{"formula": "C₁₆H₁₆Br₂O₄S₂", "sg": "C2/c, monoclinic", "xc": "r²SCAN+rVV10", "conduction-band effective mass [m0]": 9.70}
{"formula": "PdV", "case": "slab cut parallel to the (001) plane, ca. 12 Å thick, outermost palladium exchanged for nickel", "xc": "hybrid DFT (HSE06)", "average DOS within approximately ±0.2 eV of the Fermi level [states/eV per atom]": 0.918}